Q: What does DFT-r2SCAN give for LaPd4Au2 (space group I4/mmm)?
A: The unscreened intraband plasma energy is 3.98 eV, the smallest eigenvalue of the unscreened plasma frequency tensor is 3.76 eV, the lowest bulk plasmon energy is 23.11 eV, the plasmonic FOM (−Re ε/Im ε) at 633 nm is 0.10, the fraction of incident sunlight absorbed by an opaque specimen is 42 % and the light transmittance τ$_{v}$ of a 10 nm layer is 27 %.

Q: What does DFT-r2SCAN give for ordered Mg$_{0.5}$Zn$_{1.5}$Cu (space group P6$_{3}$/mmc)?
A: The average Bader volume of Mg is 5.6 Å³, the average Bader volume of Cu is 16.1 Å³ and the average Bader volume of Zn is 15.3 Å³.

Task: estimate the DFT-r2SCAN result for the (010) surface of Ca3CrN3 (space group Cmcm) (ending in Ca over Ca2N3, from the bulk band edges) (remark: The ionisation energy lies outside the usual range, so it may be wrong).
Answer: surface IP 1.6 eV

Task: estimate the DFT-r2SCAN result for Sc$_{2}$Ni$_{2}$Ga$_{3}$ (space group C2/m).
Answer: occupation n_3d per Sc atom 1.8, barycentre of the filled part of the Sc 3d band referenced to the Fermi energy -1.91 eV, occupation n_3d per Ni atom 8.8, barycentre of the filled part of the Ni 3d band referenced to the Fermi energy -2.19 eV, occupation n_4s per Ga atom 1.1 and barycentre of the filled part of the Ga 4s band referenced to the Fermi energy -7.01 eV